Computed values

| Crystal | Space group | Method | Remark | Result |
|---|---|---|---|---|
| Ti2VO6 | Pnnm, No. 58 | DFT (PBEsol) | - | cell volume V 191.0 Å³; number of atoms in the cell 18; volume per atom 10.61 Å³ |
| LaIrZn | P-6m2, No. 187 | DFT (PBEsol) | - | cell volume 63.70 Å³; number of atoms in the cell 3; volume per atom 21.23 Å³ |
| YSc2Hf3Ir6 | Immm, No. 71 | MACE-MPA-0 (machine-learned potential) | - | volume of the conventional unit cell (Z = 2) 428.2 Å³; volume per atom 17.84 Å³ |
| FeCo5 | Cmmm | r2SCAN meta-GGA | - | unit cell volume 131.9 Å³; number of atoms in the cell 12 |
| GaAlN2 | P3m1, No. 156 | PET-OMat-S+D3(BJ) (machine-learned potential) | - | unit-cell volume 43.82 Å³; number of atoms in the cell 4; volume per atom 10.96 Å³ |
| Sr3CaMnTi3O12 | Pma2, No. 28 | r²SCAN+U | - | unit cell volume (40 atoms) 461.6 Å³ |
| Ca2Mn2O5 | Pbam, No. 55 | DFT (PBEsol) | not the ground state | cell volume V 203.9 Å³; number of formula units Z 2 |
| Mg3CuS3Se | Cm | PET-MAD-S 1.6 (machine-learned potential) | - | cell volume V (Z = 2) 357.1 Å³ |